| formula | space group | method | remark | result |
|---|---|---|---|---|
| Mg3CdS4 | R-3m | HSEsol | - | unit cell volume (hexagonal axes) 428.4 Å³; number of formula units Z 3 |
| FeRuRh2Ir4 | P4/mmm | r2SCAN | - | volume of the unit cell (8 atoms) 110.1 Å³ |
| Al3B4N4P3 | No. 44 | r2SCAN+rVV10 | - | volume of the unit cell 301.6 Å³; number of atoms in the cell 28 |
| SrCa(CO3)2 | No. 26 | r2SCAN | - | volume of the conventional unit cell 241.0 Å³; number of atoms in the cell 20; volume per atom 12.05 Å³ |
| L12 Pd3Fe | - | PBE | - | volume of the conventional unit cell (Z = 1) 58.78 Å³; volume per atom 14.69 Å³ |
| WIr2 | No. 12 | r2SCAN | - | volume of the unit cell 176.0 Å³; number of atoms in the cell 12 |
| FeRhO4 | No. 65 | r2SCAN | - | unit cell volume 114.7 Å³; number of atoms in the cell 12 |
| WMoPt2 | I4/mmm | vdW-DF-cx | - | cell volume 120.9 Å³; number of atoms in the cell 8 |
| Fr2CoSiO4 | No. 36 | r2SCAN+U | - | volume of the unit cell (Z = 4) 625.9 Å³ |
| LaAt3 | No. 63 | rev-vdW-DF2 | - | volume of the conventional unit cell 694.0 Å³; number of formula units Z 4; volume per atom 43.38 Å³ |
| Nb3WPt8 | Immm | HSE06 | - | unit cell volume (24 atoms) 380.6 Å³ |
| Ho2PdZn | No. 123 | SevenNet-l3i5 (machine-learned potential) | - | volume of the unit cell 87.94 Å³; number of atoms in the cell 4 |
| In4Bi3N | No. 215 | vdW-DF-cx | - | cell volume 255.1 Å³; number of formula units Z 1; volume per atom 31.89 Å³ |
| Li2LaBiSe2S2 | No. 10 | PET-MAD-S 1.6+D3(BJ) (machine-learned potential) | - | volume of the conventional unit cell 184.4 Å³; number of formula units Z 1 |
| Ba2InVO6 | No. 123 | PBEsol | - | unit-cell volume (Z = 1) 134.0 Å³ |
| Ni3InSbS2 | No. 166 | r2SCAN | - | conventional cell volume (hexagonal axes, 21 atoms) 339.6 Å³ |
| RuAg | No. 166 | MACE-MPA-0 (machine-learned potential) | - | conventional cell volume (hexagonal axes) 93.66 Å³; number of atoms in the cell 6 |
| ScZrN2 | P4/mmm | r2SCAN | - | cell volume V (4 atoms) 46.76 Å³ |
| TeO2F2 | P21/c | r2SCAN+rVV10 | - | unit cell volume 123.3 Å³; number of formula units Z 2 |
| Bi2SCl4 | No. 46 | r2SCAN+D4 | - | cell volume V 836.6 Å³; number of formula units Z 4; volume per atom 29.88 Å³ |
| titanium dioxide-II | - | Buckingham (force field) | - | unit cell volume 120.1 Å³; number of atoms in the cell 12 |
| Hf2CoCu3Al2 | No. 156 | GAM | - | cell volume V 121.1 Å³; number of atoms in the cell 8 |
| NbMo5 | No. 65 | PBEsol | - | conventional cell volume 187.8 Å³; number of formula units Z 2 |
| Mo4C | No. 123 | r2SCAN | - | conventional cell volume 69.25 Å³; number of atoms in the cell 5 |
| BaPtZn2 | No. 166 | r2SCAN+SOC | - | volume of the unit cell (hexagonal axes, Z = 3) 285.1 Å³ |
| Hf2Ga3 | No. 2 | PBEsol | doubtful: it relaxed to a cell whose proportions differ from the given one's by over 8% | cell volume 88.73 Å³; number of atoms in the cell 5; volume per atom 17.75 Å³ |
| YRu3Si7 | No. 167 | r2SCAN | - | cell volume (hexagonal axes) 993.3 Å³; number of atoms in the cell 66 |
| Pb3TaTi2O9 | No. 164 | PBEsol | - | unit cell volume 187.3 Å³; number of formula units Z 1 |
| RuPtPdNi5 | No. 123 | PET-OMat-S (machine-learned potential) | - | unit-cell volume (8 atoms) 99.49 Å³; volume per atom 12.44 Å³ |
| Ag5(PO4)Te | No. 129 | r2SCAN+rVV10 | - | cell volume V 352.4 Å³; number of atoms in the cell 22; volume per atom 16.02 Å³ |
| SrCa3Zn2N4 | No. 38 | PBEsol | - | conventional cell volume 328.3 Å³; number of formula units Z 2 |
| Sc4CNS2 | No. 10 | r2SCAN | - | unit cell volume (Z = 1) 117.8 Å³ |